## lanthanum orthotantalate (LaTaO4) [P2/c, monoclinic]
DFT-r2SCAN results
bulk modulus B: 146 GPa

## Cs3TlMg2Br8 [P-3m1, trigonal]
r2SCAN+rVV10 results
effective mass of electrons: 1.80 m_0

## NaVO2F2 [P2_1, monoclinic], Va_F, crystallographic site 2a located at 0.36, 0.5, 0.24
r2SCAN with HSE06 band edges results
remark: further charges may be stable
(0/1+) charge transition level above the VBM: 2.50 eV
(0/1+) charge transition level below the CBM: 1.36 eV

## Hf3NiGa2Al3 [P-62m]
DFT-r2SCAN results
calculated band gap: 0.0 eV